Calculations on ScRhAs (Pnma, #62) with r2SCAN yield a CIE L* of 73, an a* (CIELAB colour) of 1, a colour coordinate b* of -3 and a chroma C* of 3.
Calculations on Sr₃Fe₂ScO₉ (P3̄m1, #164) with r²SCAN+U yield a CIE L* of 51, an a* (CIELAB colour) of 6, a colour coordinate b* of -10 and a chroma C* of 12.
Calculations on Pt2AuAl (P4/mmm) with r2SCAN yield a CIE L* of 84, an a* (CIELAB colour) of 0.00, a colour coordinate b* of 6 and a chroma C* of 6.
With r2SCAN, we obtain for CaAuSi (Pnma, #62) a CIE L* of 70, an a* (CIELAB colour) of 1, a colour coordinate b* of -8 and a chroma C* of 8.
Calculations on BaMg₃Pd₂ (Cmcm, #63) with r2SCAN yield a CIE L* of 82, an a* (CIELAB colour) of 3, a colour coordinate b* of 8 and a chroma C* of 9.
With r2SCAN, we obtain for CaCoBN (P4/nmm, #129) a CIE L* of 68, an a* (CIELAB colour) of -1, a colour coordinate b* of 2 and a chroma C* of 3.
Calculations on V₃Cr₂Ni (P4/mmm, #123) with r2SCAN yield a CIE L* of 79, an a* (CIELAB colour) of 2, a colour coordinate b* of -5 and a chroma C* of 5.
Calculations on Ca₂PtGa₃ (P6₃/mmc, #194) with r2SCAN yield a CIE L* of 78, an a* (CIELAB colour) of 3, a colour coordinate b* of 2 and a chroma C* of 3.